Simulation summary

crystal & symmetry & case & functional & remark & result & experiment \\
\hline
CuSc2AsSe2 & R3m & - & HSE & - & calculated least direct gap 1.66 eV; density 5.09 g/cm³; energy above competing phases 41 meV/atom & - \\
RbGaBr3 & P21/c & - & r2SCAN+rVV10 & - & mean electron effective mass 2.70 m_e & - \\
Tl2PaSn2S6 & C2/m & - & r2SCAN+rVV10 & - & unscreened plasma energy of free electrons 1.80 eV; least unscreened plasma energy over polarisations 0.78 eV; lowest plasmon 0.88 eV; width of clear window above plasmon 0.37 eV; sunlight absorbed by an opaque piece 71 %; daylight through a 10 nm film 63 % & - \\
(130) Ti4ZnGa5 surface & P4/m & - & r²SCAN & - & work function 4.16 eV & - \\
NaNbOBr4 & C2 & - & r2SCAN+rVV10 & - & quadrupole coupling size (Nb) 145 MHz; highest NQR line (Nb) 24.1 MHz; field gradient Vzz (O) -2.07 ×10²¹ V/m²; field gradient's asymmetry (O) 0.21; quadrupole coupling size (O) 1.28 MHz; highest NQR line (O) 0.381 MHz & - \\
(010) Na3BrI2 surface & Immm & film thickness 9.4 Å & HSE & - & surface electron affinity 1.89 eV & - \\
ReB2-type manganese diboride & P63/mmc & - & r²SCAN & - & formation energy -0.23 eV/atom & MnB2 (P6/mmm): formation enthalpy = -94.14 kJ/mol (298 K) \\
Al & P-3m1 & no spin & r²SCAN & - & formation energy 0.10 eV/atom & - \\
Cu3BiS4 & P-43m & - & LDA & - & density of states within about 0.4 eV of the Fermi level 0.609 states/eV per atom & - \\
Y2Pt4InSn3 & P-4m2 & - & r²SCAN & - & volume 21.7 Å³/atom & - \\
BaPb4Te5 & Immm & - & SOGGA & doubtful & hole mass (harmonic mean over directions) 0.174 m_e & - \\
(100) L21 Co2VSi surface & - & half a plane of Co termination above VSi & r²SCAN & - & surface energy 2.93 J/m2 & - \\
ordered CoTe1.5Se0.5 & C2/m & - & r2SCAN+rVV10 & - & plasma frequency 3.83 eV; rms Fermi velocity 4.99 ×10⁵ m/s; resistivity times mean free path 17.7 ×10⁻¹⁶ Ω m²; lowest plasma frequency 2.71 eV; highest plasma frequency 4.61 eV; resistivity times mean free path along best axis 12.0 ×10⁻¹⁶ Ω m² & - \\
LuBiO3 & R-3 & - & r²SCAN & - & elastic constant (C11) 199 GPa; elastic constant (C12) 107 GPa; elastic constant (C13) 53.2 GPa; elastic constant (C33) 102 GPa; elastic constant (C44) 48.8 GPa; elastic constant (C14) -13.2 GPa & - \\
ordered Mo0.5W0.5Se1.5Te0.5 & P3m1 & - & rVV10 & - & lowest optical phonon at the zone centre (negative if imaginary) 21.88 cm⁻¹ & - \\
NaYbAsS4 & Ama2 & - & r²SCAN & - & field gradient Vzz (Na) -0.77 ×10²¹ V/m²; field gradient's asymmetry (Na) 0.11; quadrupole coupling size (Na) 1.94 MHz; highest NQR line (Na) 0.970 MHz; field gradient Vzz (As) 2.57 ×10²¹ V/m²; field gradient's asymmetry (As) 0.40 & - \\
L21 MnCo2Sn & - & sheared by +3.38% between the [110] and [001] axes & r²SCAN & without LO-TO splitting & highest zone-center phonon frequency 265 cm-1 & - \\
Cu3CrTe3S & R3m & - & r²SCAN & - & quadrupole coupling size (S) 2.25 MHz; highest NQR line (S) 1.12 MHz & - \\
KBaLaTi2ReO9 & P4mm & - & r2SCAN+U & - & bulk modulus 189 GPa & - \\
Ni4Pd & Immm & - & r²SCAN & - & shear modulus 89.0 GPa; Young's modulus 233 GPa; Poisson ratio 0.31; density 9.84 g/cm³; hydrostatic bulk modulus 206 GPa; universal anisotropy index 0.84 & - \\
Cu5Sn2S7 & Cc & - & r²SCAN & - & plasma frequency 1.50 eV; rms Fermi velocity 2.09 ×10⁵ m/s; resistivity times mean free path 49.3 ×10⁻¹⁶ Ω m²; lowest plasma frequency 1.40 eV; highest plasma frequency 1.58 eV; resistivity times mean free path along best axis 46.9 ×10⁻¹⁶ Ω m² & - \\
Pd3Pt3In2 & Pmmm & - & r²SCAN & - & elastic constant (C44) 65.9 GPa; elastic constant (C55) 73.7 GPa; elastic constant (C66) 85.4 GPa & - \\
Sn(SeO3)2 & P21/c & neutral O vacancy, site 4e at 0.08 0.06 0.74, O-rich & r²SCAN & - & unrelaxed formation energy 3.23 eV; change of net moment 0.0 μB & - \\
ScRh6P4 & P-6 & - & r²SCAN & - & resistivity times mean free path along worst axis 61.1 ×10⁻¹⁶ Ω m² & - \\